Calculated properties

r²SCAN+rVV10 shifted to the HSE06 gap predicts that Cs4AuI2Cl (#10) has a direct absorption onset at α = 1 μm⁻¹ of 4.01 eV, a calculated blueshift of the absorption onset from the bandgap of 0.07 eV, a direct absorption onset at α = 10 μm⁻¹ of 4.15 eV, an α_direct at λ = 589 nm of 0.00 per μm and an ideal solar cell efficiency for a 0.5 μm thick absorber with direct absorption only of 0.0 %.
r²SCAN+rVV10 shifted to the HSE06 gap predicts that Li2PbNpCl8 (P-1) has a direct absorption onset at α = 1 μm⁻¹ of 3.56 eV, a calculated blueshift of the absorption onset from the bandgap of 0.62 eV, a direct absorption onset at α = 10 μm⁻¹ of 5.20 eV, an α_direct at λ = 589 nm of 0.00 per μm and an ideal solar cell efficiency for a 0.5 μm thick absorber with direct absorption only of 2.1 %.
r²SCAN+rVV10 shifted to the HSE06 gap predicts that C22H24Cd2N6O14 (#2) has a direct absorption onset at α = 1 μm⁻¹ of 4.12 eV, a calculated blueshift of the absorption onset from the bandgap of 0.03 eV, a direct absorption onset at α = 10 μm⁻¹ of 4.12 eV, an α_direct at λ = 589 nm of 0.00 per μm and an ideal solar cell efficiency for a 0.5 μm thick absorber with direct absorption only of 0.0 %.
r²SCAN shifted to the HSE06 gap gives K3Lu(PO4)2 (#147) a direct absorption onset at α = 1 μm⁻¹ of 7.88 eV, a calculated blueshift of the absorption onset from the bandgap of 1.00 eV, a direct absorption onset at α = 10 μm⁻¹ of 8.11 eV, an α_direct at λ = 589 nm of 0.00 per μm and an ideal solar cell efficiency for a 0.5 μm thick absorber with direct absorption only of 0.0 %.
r²SCAN shifted to the HSE06 gap gives ZnSnF6 (R-3) a direct absorption onset at α = 1 μm⁻¹ of 7.01 eV, a calculated blueshift of the absorption onset from the bandgap of 0.65 eV, a direct absorption onset at α = 10 μm⁻¹ of 7.75 eV, an α_direct at λ = 589 nm of 0.00 per μm and an ideal solar cell efficiency for a 0.5 μm thick absorber with direct absorption only of 0.0 %.
r²SCAN shifted to the HSE06 gap predicts that Ba3YIrO6 (#167) has a direct absorption onset at α = 1 μm⁻¹ of 3.43 eV, a calculated blueshift of the absorption onset from the bandgap of 0.00 eV, a direct absorption onset at α = 10 μm⁻¹ of 3.57 eV, an α_direct at λ = 589 nm of 0.00 per μm and an ideal solar cell efficiency for a 0.5 μm thick absorber with direct absorption only of 1.6 %.
r²SCAN+U shifted to the HSE06 gap predicts that Cr2Ti4O11 (#2) has a direct absorption onset at α = 1 μm⁻¹ of 3.06 eV, a calculated blueshift of the absorption onset from the bandgap of 0.22 eV, a direct absorption onset at α = 10 μm⁻¹ of 3.74 eV, an α_direct at λ = 589 nm of 0.00 per μm and an ideal solar cell efficiency for a 0.5 μm thick absorber with direct absorption only of 4.1 %.
r²SCAN shifted to the HSE06 gap predicts that CuZn2AlS4 (I-42m) has a direct absorption onset at α = 1 μm⁻¹ of 3.22 eV, a calculated blueshift of the absorption onset from the bandgap of 0.14 eV, a direct absorption onset at α = 10 μm⁻¹ of 4.31 eV, an α_direct at λ = 589 nm of 0.00 per μm and an ideal solar cell efficiency for a 0.5 μm thick absorber with direct absorption only of 2.7 %.
r²SCAN+rVV10 shifted to the HSE06 gap predicts that beta-GeS2 (P21/c) has a direct absorption onset at α = 1 μm⁻¹ of 3.72 eV, a calculated blueshift of the absorption onset from the bandgap of 0.25 eV, a direct absorption onset at α = 10 μm⁻¹ of 4.08 eV, an α_direct at λ = 589 nm of 0.00 per μm and an ideal solar cell efficiency for a 0.5 μm thick absorber with direct absorption only of 0.7 %.
r²SCAN shifted to the HSE06 gap predicts that RbSb(SO4)F2 (#33) has a direct absorption onset at α = 1 μm⁻¹ of 6.41 eV, a calculated blueshift of the absorption onset from the bandgap of 0.17 eV, a direct absorption onset at α = 10 μm⁻¹ of 6.43 eV, an α_direct at λ = 589 nm of 0.00 per μm and an ideal solar cell efficiency for a 0.5 μm thick absorber with direct absorption only of 0.0 %.
r²SCAN shifted to the HSE06 gap gives K2ZnPH (#11) a direct absorption onset at α = 1 μm⁻¹ of 2.80 eV, a calculated blueshift of the absorption onset from the bandgap of 0.13 eV, a direct absorption onset at α = 10 μm⁻¹ of 2.84 eV, an α_direct at λ = 589 nm of 0.00 per μm and an ideal solar cell efficiency for a 0.5 μm thick absorber with direct absorption only of 6.7 %.
r²SCAN+rVV10 shifted to the HSE06 gap predicts that C12H17KO (#4) has a direct absorption onset at α = 1 μm⁻¹ of 4.27 eV, a calculated blueshift of the absorption onset from the bandgap of 0.39 eV, a direct absorption onset at α = 10 μm⁻¹ of 4.35 eV, an α_direct at λ = 589 nm of 0.00 per μm and an ideal solar cell efficiency for a 0.5 μm thick absorber with direct absorption only of 0.0 %.